Compound & Symmetry & Theory & Remark & Bulk over shear modulus & Longitudinal sound speed [km/s] & Transverse sound speed [km/s] & Mean sound speed [km/s] & Debye temperature [K] & Minimum lattice thermal conductivity [W/(m K)] \\
\hline
MgBeSi$_2$As$_4$ & I$\bar{4}$ & r²SCAN & - & 1.68 & 5.87 & 3.38 & 3.75 & 404 & 0.92 \\
Ti$_2$NbZnN & P4/mmm & r²SCAN & metallic, and in good metals electrons carry most of the heat & 2.54 & 6.70 & 3.40 & 3.81 & 470 & 1.3 \\
PbCdF6 & R-3 & r²SCAN & - & 1.34 & 2.53 & 1.55 & 1.71 & 203 & 0.50 \\
TbFe(CN)$_6$·4H$_2$O & Cmcm & r2SCAN+rVV10 & - & 3.06 & 4.87 & 2.32 & 2.61 & 341 & 1.0 \\
Li$_4$P$_2$O$_8$·4H$_2$O & P2$_1$/c & r²SCAN & - & 1.95 & 5.92 & 3.26 & 3.64 & 514 & 1.6 \\
Au$_4$Ga$_2$Bi$_3$ & C2/m & r²SCAN & metallic, and in good metals electrons carry most of the heat & 4.38 & 2.67 & 1.12 & 1.26 & 133 & 0.34 \\
Ba$_4$TeS$_3$ & Cmmm & r2SCAN+rVV10 & - & 1.75 & 4.02 & 2.29 & 2.55 & 231 & 0.45 \\
Hf$_2$Fe$_3$Ir & R$\bar{3}$m & r²SCAN & metallic, and in good metals electrons carry most of the heat & 1.89 & 4.84 & 2.70 & 3.01 & 361 & 0.93 \\
YMgRhSi2 & C2/m & r²SCAN & metallic, and in good metals electrons carry most of the heat & 1.92 & 5.91 & 3.27 & 3.65 & 411 & 0.99 \\
Hf$_5$TiC$_5$ & C2/m & r²SCAN & metallic, and in good metals electrons carry most of the heat & 1.39 & 6.09 & 3.69 & 4.08 & 514 & 1.3 \\
Zr$_6$CON & P4$_2$nm & r²SCAN & metallic, and in good metals electrons carry most of the heat & 2.84 & 6.19 & 3.03 & 3.40 & 399 & 1.1 \\
PbZrO$_4$ & I4$_1$/a & r²SCAN & - & 4.10 & 5.26 & 2.26 & 2.55 & 330 & 1.0 \\